Crystal	Space group	Method	Unit-cell volume [Å³]	Number of atoms in the cell
Rh5Ni	P4/mmm, no. 123	PET-OMat-S (machine-learned potential)	81.18	6